Computed values

* Pnnm CrB4(101) on Pnma BaCO3(101): r2SCAN+rVV10 with HSE06 band edges (remark: this method failed a lab check: a barrier's change between two metals on one substrate) electron barrier 2.86 eV, hole barrier 3.40 eV